At the SevenNet-l3i5 (machine-learned potential) level, NpNi2Ge2 (I4/mmm, No. 139) (remark: not the ground state) shows an average volume per atom of 16.3 A^3/atom.